DFT results

| Formula | Symmetry | Method | Hole mass (at 2° from a) [m_e] | Hole mass (along b) [m_e] |
|---|---|---|---|---|
| C17H13NO2 | No. 4 | r2SCAN+rVV10 | 19 | 48 |